First-principles data

Task: estimate the r²SCAN result for Sc2Mg3Zr in P4/mmm.
Answer: formation energy relative to the convex hull 54 meV per atom, cohesive energy 3.14 eV/atom, DOS at the Fermi level 0.76 per eV per atom, unrenormalised electronic heat capacity coefficient 10.68 mJ/(mol K²) and mass density 3.09 g/cm3

Task: estimate the r²SCAN result for Ba2SrPt7B2 in R-3m.
Answer: formation energy relative to the convex hull 0.0 meV per atom, cohesive energy 5.65 eV/atom, DOS at the Fermi level 0.18 per eV per atom, unrenormalised electronic heat capacity coefficient 5.2 mJ/(mol K²), mass density 13.34 g/cm3 and heat of formation with spin-orbit effects included -0.780 eV/atom

Q: What does r²SCAN give for Sr4AgIn in P21/m?
A: The formation energy relative to the convex hull is 80 meV per atom, the cohesive energy is 2.33 eV/atom, the DOS at the Fermi level is 0.76 per eV per atom, the unrenormalised electronic heat capacity coefficient is 10.74 mJ/(mol K²) and the mass density is 4.10 g/cm3.

Task: estimate the r²SCAN result for Ta2RuPd6 in C2/m.
Answer: formation energy relative to the convex hull 73 meV per atom, cohesive energy 5.56 eV/atom, DOS at the Fermi level 0.71 per eV per atom, unrenormalised electronic heat capacity coefficient 15.12 mJ/(mol K²), mass density 13.39 g/cm3 and heat of formation with spin-orbit effects included -0.355 eV/atom